DFT results

DFT (r2SCAN) predicts that La3Cu4Zn4 (space group Immm) has a wavelength of the dip in reflectivity of 400 nm and a reflectivity at the dip of 49 %.
DFT (r2SCAN) predicts that tetragonal Ca2Au4Al3Sn (space group P-4m2) has a wavelength of the dip in reflectivity of 400 nm and a reflectivity at the dip of 48 %.